compound	space group	functional	result
ZnCdAg2F8	P-1	r2SCAN shifted to the HSE06 gap	index of refraction at 589 nm for light polarized 45° from the c-axis 1.62; refractive index at 589 nm in a direction 44° from the b axis 1.91; principal refractive index at 589 nm (34° from a) 2.02
RbK2TlI4	P2/m	r2SCAN shifted to the HSE06 gap+SOC	index of refraction at 589 nm approximately perpendicular to the bc-plane 1.94; refractive index at 589 nm for light polarized along b 1.95; index of refraction at 589 nm for light polarized 6° from the c-axis 1.96
C20H10O2	C2/c	r2SCAN+rVV10 shifted to the HSE06 gap	c-axis refractive index at 589 nm 2.16; refractive index at 589 nm for light polarized along b 2.31; index of refraction along a at a wavelength of 589 nm 2.44
LaBiS3	P21/m	r2SCAN shifted to the HSE06 gap+SOC	index of refraction at 589 nm for light polarized 24° from the c-axis 3.79; refractive index at 589 nm for light polarized along b 3.79; principal refractive index at 589 nm (36° from a) 3.93
DyNd2Cs3O6	C2/m	r2SCAN shifted to the HSE06 gap	RI (λ = 589 nm, ⊥ ab plane) 1.91; index of refraction along a at a wavelength of 589 nm 1.98; refractive index at 589 nm for light polarized along b 1.98
NaGeCl3	P21/c	r2SCAN+rVV10 shifted to the HSE06 gap	principal refractive index at 589 nm (34° from a) 1.84; index of refraction at 589 nm for light polarized 19° from the c-axis 1.87; refractive index at 589 nm for light polarized along b 1.94
K4H5PO16S3	P1	r2SCAN shifted to the HSE06 gap	principal refractive index at 589 nm (39° from a) 1.50; index of refraction at 589 nm for light polarized 42° from the c-axis 1.52; refractive index at 589 nm in a direction 55° from the b axis 1.53
PbRaSe2	Pmm2	r2SCAN+rVV10 shifted to the HSE06 gap	index of refraction along a at a wavelength of 589 nm 3.45; refractive index at 589 nm for light polarized along b 4.09; c-axis refractive index at 589 nm 3.03
CsAl3(Se2O5)3(SeO3)2	P-62c	r2SCAN shifted to the HSE06 gap	n(E ⊥ c) at 589 nm 1.82; c-axis refractive index at 589 nm 1.85
Ti4Fe8GeSi3	R-3m	r2SCAN shifted to the HSE06 gap	n(E ⊥ c) at 589 nm 5.27; c-axis refractive index at 589 nm 5.26
Sr2PaP3	C2/m	r2SCAN+rVV10 shifted to the HSE06 gap	RI (λ = 589 nm, ⊥ ab plane) 3.65; index of refraction along a at a wavelength of 589 nm 4.39; refractive index at 589 nm for light polarized along b 4.50
Mn5MgSe6	C2/m	r2SCAN shifted to the HSE06 gap	refractive index at 589 nm in a direction 34° from the b axis 2.96; principal refractive index at 589 nm (46° from a) 3.03; index of refraction at 589 nm for light polarized 39° from the c-axis 3.04
Na2CaFeCl6	P1	r2SCAN+U shifted to the HSE06 gap	index of refraction at 589 nm for light polarized 63° from the c-axis 1.71; refractive index at 589 nm in a direction 30° from the b axis 1.71; principal refractive index at 589 nm (23° from a) 1.72
Na4SnGe2S6	C2	r2SCAN shifted to the HSE06 gap	principal refractive index at 589 nm (22° from a) 2.42; refractive index at 589 nm for light polarized along b 2.57; index of refraction at 589 nm for light polarized 39° from the c-axis 2.63
BiTlS2	R-3m	r2SCAN+rVV10 shifted to the HSE06 gap	n(E ⊥ c) at 589 nm 4.31; c-axis refractive index at 589 nm 4.56
Ti18Mn3BaO38	P-1	r2SCAN+U shifted to the HSE06 gap	principal refractive index at 589 nm (52° from a) 1.98; index of refraction at 589 nm for light polarized 25° from the c-axis 2.26; refractive index at 589 nm in a direction 34° from the b axis 2.34